Simulation summary

r²SCAN+rVV10 run on KCuH2 in I4/mcm finished: calculated density = 2.89 g/cc, cohesive energy Ec = 2.50 eV per atom
r²SCAN+U run on Nd2CoMnO6 in P21/m finished: calculated density = 7.12 g/cc, energy above the convex hull of competing phases = 26 meV/atom, total density of states (TDOS) at EF = 0.10 per eV per atom
r2SCAN run on cubic Li2YbPb in Fm-3m finished: calculated density = 7.82 g/cc, energy above the convex hull of competing phases = -7 meV/atom, cohesive energy Ec = 2.47 eV per atom, total density of states (TDOS) at EF = 0.14 per eV per atom
r2SCAN run on monoclinic Au4In3Sn5 in P21 finished: calculated density = 9.73 g/cc, energy above the convex hull of competing phases = 49 meV/atom, cohesive energy Ec = 3.23 eV per atom, total density of states (TDOS) at EF = 0.39 per eV per atom